Calculated properties

| Compound | Functional | Work of adhesion to MgO(001) by r2SCAN [J/m²] | Wetting ratio with MgO(001) by r2SCAN |
|---|---|---|---|
| auricupride (Cu$_{3}$Au) | r²SCAN | 0.46 | 0.15 |